Sr₄S₃Se (Pm3̄m); r²SCAN; volume 28 Å³/atom